Calculated properties

With r2SCAN+rVV10, we obtain for Sr2Rh3Bi4 (Fmmm) an average net Bader charge per Sr atom of 1.39 e, an average net Bader charge per Rh atom of -0.67 e and an average net Bader charge per Bi atom of -0.19 e.

Calculations on Rb4SrMn3F12 (Im-3m, no. 229) with r2SCAN+U yield an average net Bader charge per Rb atom of 0.91 e, an average net Bader charge per Sr atom of 1.68 e, an average net Bader charge per Mn atom of 1.64 e and an average net Bader charge per F atom of -0.85 e.

Calculations on NdOs2B2 (Fddd, no. 70) with r2SCAN yield an average net Bader charge per Nd atom of 1.66 e, an average net Bader charge per Os atom of -0.58 e and an average net Bader charge per B atom of -0.25 e.

With r2SCAN+rVV10, we obtain for Rb6Au3BrCl2 (C2/m, no. 12) an average net Bader charge per Rb atom of 0.82 e, an average net Bader charge per Au atom of -0.79 e, an average net Bader charge per Br atom of -0.83 e and an average net Bader charge per Cl atom of -0.86 e.

Calculations on Mg3TiPd4 (P4/mmm) with r2SCAN yield an average net Bader charge per Mg atom of 1.58 e, an average net Bader charge per Ti atom of 1.52 e and an average net Bader charge per Pd atom of -1.56 e.

Calculations on SrRhIn2Al2 (Pmma, no. 51) with r2SCAN yield an average net Bader charge per Sr atom of 1.31 e, an average net Bader charge per Rh atom of -2.99 e, an average net Bader charge per In atom of -0.35 e and an average net Bader charge per Al atom of 1.19 e.

Calculations on Ca2Cu4AgGa3 (P-4m2, no. 115) with r2SCAN yield an average net Bader charge per Ca atom of 1.42 e, an average net Bader charge per Cu atom of -0.45 e, an average net Bader charge per Ag atom of -0.43 e and an average net Bader charge per Ga atom of -0.21 e.

Calculations on Li2Hg2TeO6 (C2/m) with r2SCAN yield an average net Bader charge per Li atom of 0.91 e, an average net Bader charge per Hg atom of 0.99 e, an average net Bader charge per Te atom of 3.33 e and an average net Bader charge per O atom of -1.19 e.

With r2SCAN, we obtain for Sr2Ir2O7 (Fd-3m, no. 227) an average net Bader charge per Sr atom of 1.60 e, an average net Bader charge per Ir atom of 2.05 e and an average net Bader charge per O atom of -1.04 e.

With r2SCAN+rVV10, we obtain for Sb11S18 (P1, no. 1) an average net Bader charge per Sb atom of 1.30 e and an average net Bader charge per S atom of -0.80 e.

With r2SCAN, we obtain for Ru2CrGe (P4/mmm) an average net Bader charge per Ru atom of -0.60 e, an average net Bader charge per Cr atom of 0.94 e and an average net Bader charge per Ge atom of 0.26 e.

With r2SCAN+rVV10, we obtain for C4H10O (P1, no. 1) an average net Bader charge per C atom of 0.14 e, an average net Bader charge per H atom of 0.07 e and an average net Bader charge per O atom of -1.20 e.

Calculations on Sc8P3Te3S (R-3m) with r2SCAN yield an average net Bader charge per Sc atom of 1.53 e, an average net Bader charge per P atom of -2.13 e, an average net Bader charge per Te atom of -1.42 e and an average net Bader charge per S atom of -1.62 e.

Calculations on C14H9ClN4O5S (P-1, no. 2) with r2SCAN+rVV10 yield an average net Bader charge per C atom of 0.23 e, an average net Bader charge per H atom of 0.21 e, an average net Bader charge per O atom of -0.64 e, an average net Bader charge per N atom of -0.47 e, an average net Bader charge per S atom of 0.07 e and an average net Bader charge per Cl atom of -0.17 e.

Calculations on CsRb2IrCl6 (Pmmn, no. 59) with r2SCAN+rVV10 yield an average net Bader charge per Cs atom of 0.88 e, an average net Bader charge per Rb atom of 0.87 e, an average net Bader charge per Ir atom of 1.06 e and an average net Bader charge per Cl atom of -0.61 e.

With r2SCAN+rVV10, we obtain for Al2Te2IBr (Cm) an average net Bader charge per Al atom of 2.08 e, an average net Bader charge per Te atom of -1.32 e, an average net Bader charge per I atom of -0.72 e and an average net Bader charge per Br atom of -0.80 e.